Simulation summary

Al₂TiS₄ [Pnma, No. 62] by HSE06+D3 -> unit cell volume (28 atoms) 510.7 Å³, volume per atom 18.24 Å³